Simulation summary

In2 P2 Sr1 in R-3m
functional: r2SCAN+rVV10
conventional cell volume (hexagonal axes, Z = 3): 391.5 Å³
volume per atom: 26.10 Å³